Within r2SCAN+rVV10, amorphous Si60C40 at 2.644 g/cm³ (remark: a learned potential made the glass) is found to have a system pressure of -6.7 GPa. Within r2SCAN+rVV10, B$_{15}$N$_{55}$Si$_{30}$ glass (mass density 2.854 g cm⁻³) (remark: a learned potential made the glass) is found to have a system pressure of -3.8 GPa.